Calculated properties

[r²SCAN] MnSnSb in No. 69: colour CIELAB (L*) = 84, colour CIELAB (a*) = 2, colour CIELAB (b*) = 2, colour CIELAB (C*) = 3
[r²SCAN] Rh4Ir5Pt in C2/m: colour CIELAB (L*) = 91, colour CIELAB (a*) = -1, colour CIELAB (b*) = 1, colour CIELAB (C*) = 1
[r²SCAN] Ti5RuPd4 in No. 123: colour CIELAB (L*) = 74, colour CIELAB (a*) = -1, colour CIELAB (b*) = 2, colour CIELAB (C*) = 2
[r²SCAN] Ba2Pt6InGa in No. 166: colour CIELAB (L*) = 76, colour CIELAB (a*) = 1, colour CIELAB (b*) = -2, colour CIELAB (C*) = 2